Measurements on BP (F-43m) find a density of 2.97 g/cm³ (sphalerite, theoretical (X-ray) density) and a cohesive energy of 229 kcal/mol (four-coordinate structure). With r²SCAN, we obtain for cubic BP a calculated density of 2.97 g/cm3, an energy above the lowest-energy combination of other phases of -294 meV/atom and a cohesive energy Ec of 5.27 eV/atom. Calculations on RaCo₂ThO₆ (space group P4/mmm) (spin polarization neglected) with r²SCAN yield a calculated density of 9.68 g/cm3, a cohesive energy Ec of 5.75 eV/atom and a total DOS at the Fermi energy of 0.055 per eV per atom. With GGA-PBE, we obtain for HgInAsSe (space group R3m) a calculated density of 6.47 g/cm3, an energy above the lowest-energy combination of other phases of 14 meV/atom, a cohesive energy Ec of 2.27 eV/atom and a total DOS at the Fermi energy of 0.01 per eV per atom. With r²SCAN, we obtain for CaYNi₄ (space group F4̄3m) a calculated density of 6.71 g/cm3, an energy above the lowest-energy combination of other phases of 22 meV/atom, a cohesive energy Ec of 4.38 eV/atom and a total DOS at the Fermi energy of 0.96 per eV per atom. Calculations on Nb₄Os₇Si₆ (space group Im3̄m) with GGA-PBE yield a calculated density of 12.29 g/cm3, an energy above the lowest-energy combination of other phases of 111 meV/atom, a cohesive energy Ec of 7.10 eV/atom and a total DOS at the Fermi energy of 0.54 per eV per atom. In experiments on AgTaS3 (phase not stated), the density is 6.82 g/cm³ (orthorhombic, layered). With r²SCAN, we obtain for AgTaS₃ (space group Cmcm) a calculated density of 6.86 g/cm3, an energy above the lowest-energy combination of other phases of 0 meV/atom and a cohesive energy Ec of 4.74 eV/atom. With r²SCAN, we obtain for TcRhSi2 (space group P21) a calculated density of 8.03 g/cm3, a cohesive energy Ec of 5.91 eV/atom and a total DOS at the Fermi energy of 0.172 per eV per atom. With r²SCAN, we obtain for Rb2Br3ClF2 (space group P4mm) a calculated density of 3.43 g/cm3, an energy above the lowest-energy combination of other phases of 11 meV/atom and a cohesive energy Ec of 2.57 eV/atom.